| Formula | Symmetry | Theory | 5d-projected local density of states at the Fermi level per eV per barium atom | 4s-projected local density of states at the Fermi level per eV per arsenic atom | 4p-projected local density of states at the Fermi level per eV per arsenic atom | 3p-projected local density of states at the Fermi level per eV per phosphorus atom |
|---|---|---|---|---|---|---|
| Ba$_{8}$As$_{2}$P$_{3}$ | #65 | r2SCAN+rVV10 | 0.22 | 0.003 | 0.073 | 0.061 |